First-principles data

Q: What does DFT (PBEsol) give for La$_2$WO$_6$ (Pmn2$_1$, No. 31)?
A: The unit cell volume (54 atoms) is 798.3 Å³.

Task: estimate the DFT-LDA result for Mn2SnS4 (Cmmm).
Answer: cell volume (Z = 2) 253.3 Å³

Q: What does DFT (PBEsol) give for CsO$_3$Ru (P2$_1$/c) (remark: not the ground state)?
A: The conventional cell volume is 405.3 Å³ and the number of atoms in the cell is 20.

Task: estimate the r²SCAN+SOC result for La$_2$C$_2$P$_4$ClF (Pm, No. 6).
Answer: volume of the unit cell (Z = 1) 220.7 Å³

Task: estimate the r2SCAN meta-GGA result for InSn$_4$Bi (C2/m, No. 12).
Answer: conventional cell volume (Z = 2) 337.2 Å³

Q: What does PBE+U give for CrMnSb$_2$O$_6$ (R3, No. 146)?
A: The volume of the conventional unit cell (hexagonal axes, Z = 3) is 396.6 Å³.

Task: estimate the WC result for Sn$_2$C (Fm-3m, No. 225).
Answer: volume of the conventional unit cell 245.0 Å³, number of atoms in the cell 12 and volume per atom 20.42 Å³

Q: What does r2SCAN meta-GGA give for AgP$_2$O$_6$ (P2$_1$/c, No. 14)?
A: The conventional cell volume is 254.3 Å³ and the number of formula units Z is 2.

Q: What does TM give for trigonal LiNbO$_3$?
A: The unit cell volume (hexagonal axes, Z = 6) is 316.3 Å³.

Task: estimate the HSE06 hybrid DFT result for BaPdAgSnGe (Imm2, No. 44).
Answer: volume of the conventional unit cell 239.8 Å³, number of atoms in the cell 10 and volume per atom 23.98 Å³

Q: What does r²SCAN+rVV10 give for RhPdBi2 (P-3m1)?
A: The unit cell volume (Z = 1) is 86.12 Å³.

Task: estimate the SCAN result for TiGe (Fm-3m).
Answer: volume of the unit cell 135.2 Å³ and number of atoms in the cell 8

Task: estimate the r2SCAN meta-GGA result for SnSi4C5 (Imm2).
Answer: unit cell volume 226.2 Å³ and number of formula units Z 2

Q: What does DFT (PBEsol) give for Sn$_3$CdSSe$_3$ (R3m, No. 160)?
A: The cell volume (hexagonal axes, Z = 3) is 592.3 Å³.

Task: estimate the SCAN+rVV10 result for TmIn3 (Pm-3m).
Answer: unit-cell volume (4 atoms) 94.69 Å³

Q: What does HSE06 hybrid DFT give for Sr3CdTa8O24 (P-31m)?
A: The conventional cell volume (Z = 1) is 506.2 Å³.

Q: What does MACE-MPA-0+D3(BJ) (machine-learned potential) give for SrAg2SiTe3Se (P1)?
A: The conventional cell volume is 217.5 Å³ and the number of formula units Z is 1.

Q: What does PET-MAD-S 1.6 (machine-learned potential) give for Sr$_2$Pb$_2$BiAs$_2$Cl$_3$ (Cm, No. 8)?
A: The unit cell volume is 609.9 Å³ and the number of atoms in the cell is 20.

Task: estimate the r²SCAN+rVV10 result for Mn(NH$_3$)Te (P2$_1$/m, No. 11).
Answer: volume of the unit cell (12 atoms) 209.5 Å³

Task: estimate the DFT (PBEsol) result for Na2SnPbI6 (P4/mmm).
Answer: cell volume V (10 atoms) 467.7 Å³

Task: estimate the r2SCAN meta-GGA result for Zr$_2$SnGeTe$_2$ (P4/nmm, No. 129).
Answer: unit cell volume 278.9 Å³ and number of formula units Z 2

Task: estimate the rVV10 result for Sb2Te5 (C2/m).
Answer: unit cell volume 517.5 Å³ and number of formula units Z 2

Q: What does DFT-LDA give for GeS$_2$ (Ibam, No. 72)?
A: The unit cell volume (Z = 4) is 284.3 Å³.

Q: What does PET-OMAD-S (machine-learned potential) give for MgCdS$_2$ (P3m1, No. 156)?
A: The volume of the conventional unit cell (4 atoms) is 94.56 Å³ and the volume per atom is 23.64 Å³.

Q: What does DFT (PBE) give for Zn$_3$As$_2$ (P4$_2$/nmc, No. 137)?
A: The unit-cell volume (40 atoms) is 847.2 Å³ and the volume per atom is 21.18 Å³.

Task: estimate the rev-vdW-DF2 result for SnPt3S3Se5 (Pm).
Answer: unit cell volume 254.8 Å³ and number of atoms in the cell 12

Task: estimate the r²SCAN+D4 result for (AsCl$_4$)(BrCl$_2$) (P-42$_1$m, No. 113).
Answer: unit cell volume (16 atoms) 497.1 Å³

Task: estimate the DFT (PBEsol) result for Zn$_2$SbMn$_3$O$_8$ (R-3m, No. 166) (remark: not the ground state).
Answer: unit-cell volume (hexagonal axes) 481.6 Å³ and number of formula units Z 3

Task: estimate the r2SCAN meta-GGA result for delafossite AuAlO$_2$ (R-3m, No. 166).
Answer: volume of the conventional unit cell (hexagonal axes) 133.4 Å³ and number of formula units Z 3

Q: What does r2SCAN meta-GGA give for ErAl2 (Fd-3m)?
A: The volume of the conventional unit cell (Z = 8) is 470.6 Å³.

Task: estimate the PET-OMat-S (machine-learned potential) result for Be2CdZnTe3Se (Cm).
Answer: unit cell volume (16 atoms) 413.2 Å³

Q: What does SevenNet-0 (machine-learned potential) give for GeSnO4 (P21)?
A: The unit cell volume is 233.2 Å³ and the number of formula units Z is 2.